Computed values

ordered Cd₀.₅Zn₀.₅I₂ (space group I4₁cd) was studied in HSE06, where its calculated smallest direct gap equals 3.50 eV.

calcium nitride hydride (Ca₂NH) (space group Fd-3m) (at a temperature of 600 K) was studied in r2SCAN, where its third-order anharmonic force in classically sampled thermal configurations as a percent of the harmonic force equals 21, its % of heat-carrying phonon scattering from 4ph processes equals 9 and its percentage of lattice thermal conductivity from wave-like tunnelling equals 12.

Within r2SCAN, Fe6 Ge6 Ti1 (space group P6/mmm) is found to have a total solar absorptance of an opaque surface of 44 %, a T_lum (film thickness 10 nm) of 20 %, a spectral width of the indefinite-permittivity range of 0.00 eV and an interband ε_2 averaged over 800–2500 nm of 44.

O4 W1 Y1 (space group Cmmm) was studied in GW (G0W0 from r²SCAN), where its calculated smallest direct gap equals 2.45 eV, its quasiparticle residue at the top of the valence band equals 0.77 and its quasi-particle pole strength at the conduction band bottom equals 0.78.